{"formula": "IrSc₂CoO₈", "sg": "Cmmm", "xc": "r2SCAN+U", "vibrational entropy (50 K) [J/(mol K)]": 10, "vibrational entropy (100 K) [J/(mol K)]": 46, "vibrational entropy (200 K) [J/(mol K)]": 137, "vibrational entropy (298 K) [J/(mol K)]": 218, "vibrational entropy (600 K) [J/(mol K)]": 397, "vibrational entropy (1000 K) [J/(mol K)]": 544}
{"formula": "Ni₃Co", "sg": "P6̄m2", "xc": "PBEsol+DMFT", "electronic heat capacity coefficient γ [mJ/(mol K²)]": 69.12}
{"formula": "66HfO₂·34ZrO₂ glass", "xc": "r2SCAN+rVV10", "remark": "a learned potential made the glass", "vibrational entropy at 300 K [k_B per atom]": 2.39, "zero-point energy [meV/atom]": 67.6}
{"formula": "CaB₂C₂", "sg": "I4/mcm", "xc": "PBEsol", "lowest optical phonon at the zone centre (negative if imaginary) [cm⁻¹]": 206.3, "mean linear thermal expansion coefficient at 300 K [10⁻⁶/K]": 6.957, "mean Grüneisen parameter at 300 K": 1.018, "heat capacity at constant pressure at 300 K [J/(mol K)]": 69.35, "entropy at 298.15 K [J/(mol K)]": 54.95}
{"formula": "Ir₂MgPa₂", "sg": "P4/mbm", "xc": "r2SCAN", "energy above hull [meV/atom]": 3, "cohesive energy [eV/atom]": 6.51, "states at Fermi level [per eV per atom]": 0.99, "unenhanced Sommerfeld coefficient [mJ/(mol K²)]": 11.70, "density [g/cm³]": 13.72, "formation energy with spin-orbit coupling [eV/atom]": -0.805}
{"formula": "shirokshinite (Mg₂NaKSi₄O₁₀F₂)", "xc": "r2SCAN", "isochoric heat capacity (50 K) [J/(mol K)]": 40, "isochoric heat capacity (100 K) [J/(mol K)]": 120, "isochoric heat capacity (200 K) [J/(mol K)]": 254, "isochoric heat capacity (298 K) [J/(mol K)]": 334, "isochoric heat capacity (600 K) [J/(mol K)]": 438, "isochoric heat capacity (1000 K) [J/(mol K)]": 474}
{"formula": "doubly substituted AuSn₂ (Au → Pt at 3 of 8 Au sites, Sn → Al at 5 of 16 Sn sites)", "xc": "r2SCAN", "remark": "it fails the test of stability", "volume change on forming from the elements [%]": 1.68, "heat of formation [eV/atom]": -0.2965, "energy above competing phases [eV/atom]": 0.1588}
{"formula": "HfMnCu₂S₄", "sg": "I4̄2m", "xc": "r2SCAN", "vibrational entropy (50 K) [J/(mol K)]": 42.4, "vibrational entropy (100 K) [J/(mol K)]": 102.4, "vibrational entropy (200 K) [J/(mol K)]": 200.0, "vibrational entropy (298 K) [J/(mol K)]": 269.6, "vibrational entropy (600 K) [J/(mol K)]": 402.4, "vibrational entropy (1000 K) [J/(mol K)]": 502.4}
{"formula": "fluoborite (Mg₃BO₃F₃)", "xc": "r2SCAN", "isochoric heat capacity (50 K) [J/(mol K)]": 10, "isochoric heat capacity (100 K) [J/(mol K)]": 53, "isochoric heat capacity (200 K) [J/(mol K)]": 132, "isochoric heat capacity (298 K) [J/(mol K)]": 174, "isochoric heat capacity (600 K) [J/(mol K)]": 222, "isochoric heat capacity (1000 K) [J/(mol K)]": 238}
{"formula": "CdAlAsS", "sg": "R3m", "xc": "PET-OMAD-S (machine-learned potential)", "lowest optical phonon at the zone centre (negative if imaginary) [cm⁻¹]": 51.99, "mean linear thermal expansion coefficient at 300 K [10⁻⁶/K]": 5.224, "mean Grüneisen parameter at 300 K": 0.626, "heat capacity at constant pressure at 300 K [J/(mol K)]": 90.56, "entropy at 298.15 K [J/(mol K)]": 126.96}
{"formula": "AgCuTi₄", "sg": "P4/mmm", "case": "constrained to the Ti₄AuAg lattice", "xc": "PBEsol+DMFT", "electronic heat capacity coefficient γ [mJ/(mol K²)]": 10.956}
{"formula": "Hf2NiGa3", "sg": "Cm", "xc": "r2SCAN+DMFT at 600 K with a fixed double counting", "magnetic ions' share of the states at the poorer edge of the gap by DMFT, taken as 0 if there is no gap or a wide band sets it [%]": 0.00, "electronic heat capacity coefficient by DMFT [mJ/(mol K²)]": 5.76}
{"formula": "Co8Rh2Pt", "sg": "C2/m", "xc": "r2SCAN", "energy above hull [meV/atom]": 41, "cohesive energy [eV/atom]": 4.96, "states at Fermi level [per eV per atom]": 0.77, "unenhanced Sommerfeld coefficient [mJ/(mol K²)]": 20.0, "density [g/cm³]": 10.94, "formation energy with spin-orbit coupling [eV/atom]": -0.011}
{"formula": "Fe₅₀Ta₅₀ glass", "xc": "r2SCAN", "remark": "a learned potential made the glass", "vibrational entropy at 300 K [k_B per atom]": 4.22, "zero-point energy [meV/atom]": 29.7}
{"formula": "RuWSiGe₃", "sg": "Cm", "xc": "PBEsol+DMFT", "electronic heat capacity coefficient γ [mJ/(mol K²)]": 5.862}
{"formula": "GeNb₂O₆", "sg": "R3m", "xc": "r2SCAN", "vibrational entropy (50 K) [J/(mol K)]": 14.4, "vibrational entropy (100 K) [J/(mol K)]": 50.4, "vibrational entropy (200 K) [J/(mol K)]": 126.0, "vibrational entropy (298 K) [J/(mol K)]": 189.9, "vibrational entropy (600 K) [J/(mol K)]": 324.9, "vibrational entropy (1000 K) [J/(mol K)]": 434.7}